Computed values

When gamma-brass (Cu5Zn8) is calculated with r²SCAN, the highest phonon energy is 32 meV.

We ran r²SCAN on CoGa2Al6 (space group P-62m) and found that its highest phonon energy is 43 meV.

When tetragonal BaPtSn3 (space group I4mm) is calculated with r²SCAN, the highest phonon energy is 22 meV.

When tetragonal TaGa2Al (space group I-4m2) is calculated with r²SCAN, the highest phonon energy is 41 meV.

When monoclinic Pt3Si (space group C2/m) is calculated with r²SCAN, the highest phonon energy is 51 meV.

We ran r²SCAN on trigonal Sc2Rh3In (space group P-3m1) and found that its highest phonon energy is 38 meV.

We ran r²SCAN on CrB-type VB and found that its highest phonon energy is 100 meV.

We ran r²SCAN on hexagonal Mg4RuIrGe2 (space group P-6m2) and found that its highest phonon energy is 41 meV.

We ran r²SCAN on tetragonal SrNi2Ge2 (space group I4/mmm) and found that its highest phonon energy is 31 meV.

When orthorhombic Sc4GeTe3 (space group Cmmm) is calculated with PBEsol + SOC, the highest phonon energy is 30 meV.

When electrons in MgTe (space group F-43m) is calculated with PBEsol on HSE06 bands + SOC, the highest phonon energy is 36 meV.

When hexagonal Y3Mg7Ru (space group P63/mmc) is calculated with r²SCAN, the highest phonon energy is 40 meV.